First-principles data

Crystal  Symmetry  Functional  Static dielectric constant κ
BaH$_{3}$N$_{3}$NaO$_{6}$P$_{3}$  C2/m  r2SCAN  7.2
MgBe2P2  P-3m1  r2SCAN  16.4
Cs1 H6 Ir1 K1 Rb1  F-43m  r2SCAN  8.6
ordered Ba$_{1.5}$Sr$_{0.5}$CdS$_{3}$  Cm  r2SCAN  14.7